orthorhombic GaFe₁₄Mn in Cmmm, no. 65; DFT-r2SCAN; Ga 4p PDOS per atom integrated over occupied states 2.9; mean energy of the filled gallium 4p states measured from the Fermi level -3.78 eV
tetragonal Pd₅Y₄Ca in P4/mmm, no. 123; DFT-r2SCAN; Y 4d PDOS per atom integrated over occupied states 2.0; mean energy of the filled yttrium 4d states measured from the Fermi level -2.48 eV; Pd 4d PDOS per atom integrated over occupied states 9.3; mean energy of the filled palladium 4d states measured from the Fermi level -3.34 eV
triclinic In₂HgTl₂Cl₆ in P-1, no. 2; r2SCAN+rVV10; Tl 6s PDOS per atom integrated over occupied states 1.9; centre of gravity of the occupied Tl 6s states with respect to the top of the valence band -3.52 eV; Tl 6p PDOS per atom integrated over occupied states 0.8; Hg 5d PDOS per atom integrated over occupied states 10; centre of gravity of the occupied Hg 5d states with respect to the top of the valence band -4.96 eV; In 5s PDOS per atom integrated over occupied states 1.0
monoclinic ordered ScSn₀.₅Ge₀.₅ in P2₁/m, no. 11; DFT-r2SCAN; Sc 3d PDOS per atom integrated over occupied states 1.9; mean energy of the filled scandium 3d states measured from the Fermi level -1.71 eV; Sn 5s PDOS per atom integrated over occupied states 1.4; mean energy of the filled tin 5s states measured from the Fermi level -7.81 eV; Sn 5p PDOS per atom integrated over occupied states 3.0; mean energy of the filled tin 5p states measured from the Fermi level -2.81 eV
tetragonal Au₂NdGe₂ in I4/mmm, no. 139; DFT-r2SCAN; Nd 5d PDOS per atom integrated over occupied states 2.2; mean energy of the filled neodymium 5d states measured from the Fermi level -2.74 eV; Au 5d PDOS per atom integrated over occupied states 9.6; mean energy of the filled gold 5d states measured from the Fermi level -5.36 eV; Ge 4s PDOS per atom integrated over occupied states 1.4; mean energy of the filled germanium 4s states measured from the Fermi level -9.37 eV
monoclinic Ag₃RbGeS₄ in P2₁/m, no. 11; r2SCAN+rVV10; Ge 4p PDOS per atom integrated over occupied states 2.2; S 3p PDOS per atom integrated over occupied states 4.8; centre of gravity of the occupied S 3p states with respect to the top of the valence band -2.86 eV
LiCm2HO3 in Immm; DFT-r2SCAN; Cm 6d PDOS per atom integrated over occupied states 1.3; centroid of the occupied Cm 6d PDOS (VBM set to zero) -3.23 eV; Cm 5f PDOS per atom integrated over occupied states 7.1; centroid of the occupied Cm 5f PDOS (VBM set to zero) -1.41 eV; O 2p PDOS per atom integrated over occupied states 4.9; centre of gravity of the occupied O 2p states with respect to the top of the valence band -2.77 eV
rhombohedral BaSiP₂O₈ in R-3m, no. 166; DFT-r2SCAN; O 2p PDOS per atom integrated over occupied states 5.1; centre of gravity of the occupied O 2p states with respect to the top of the valence band -3.19 eV